Simulation summary

r²SCAN+rVV10 predicts that the (100) surface of LaSbTe (space group P4/nmm) (ending in LaSbTe over LaSbTe) has a work function of 4.3 eV.

r2SCAN gives the (10-11) surface of rhombohedral NiCr3(SO4)6 (space group R3) (terminated by O over CrO) a work function of 7.2 eV.

r2SCAN predicts that the (21-30) surface of hexagonal Hf3Se4 (space group P6_3/m) has a work function of 4.3 eV.

HSE06 gives a (100)-cut slab of Ta6Ru5Rh (thickness ≈ 12 Å, indexed as {110} in the underlying tetragonal cell) a work function of 4.6 eV.

r2SCAN gives the (11-22) surface of hexagonal Zr5Sb3N (space group P6_3/mcm) a work function of 3.8 eV.

r2SCAN gives the (10-10) surface of NiAs-type PtBi (space group P63/mmc) (ending in Bi over 2 Pt) a work function of 4.2 eV.

r2SCAN predicts that the (001) surface of CaRhIn4 (space group Pmma) (ending in Ca over 2 In) has a work function of 3.5 eV.

r2SCAN gives a free-standing 2D crystal of Ni2AsSe2 (two monolayers in the same orientation, selenium above arsenic) a work function of 5.4 eV.

r2SCAN gives the (201) surface of orthorhombic Er4GeTe3 (space group Cmmm) a work function of 3.1 eV.

r2SCAN predicts that the (211) surface of cubic Sr3Ir4In4 (space group I-43m) (terminated by IrIn (out of SrIrIn) over 2 Ir) has a work function of 4.0 eV.

r2SCAN predicts that the (102) surface of Fe2Ni (space group I4/mmm) has a work function of 4.4 eV.

r2SCAN predicts that the (001) surface of orthorhombic Ta6RhPt5 (space group Immm) (slab thickness = 11.8 Å) has a work function of 4.5 eV.

r2SCAN predicts that the (101) surface of monoclinic CuV2Te4 (space group C2/m) has a work function of 5.2 eV.

LDA predicts that the (010) surface of monoclinic PdCu4 (space group C2/m) (slab thickness = 5.5 Å) (remark: doubtful) has a work function of 5.0 eV.

r2SCAN predicts that the (100) surface of La5Pd2O12 (space group C2/m) (ending in LaPd2O4 over 4 O) has a work function of 4.1 eV.

r2SCAN predicts that the (10-10) surface of Zr3AlC2 MAX phase (terminated by ZrAl over ZrC) has a work function of 3.8 eV.